compound; space group; method; formation energy per O atom by the RPA [eV]
trigonal Ba3MgTaNbO9; P3m1; derived from the RPA on formation and cohesion (on r²SCAN's orbitals); -5.43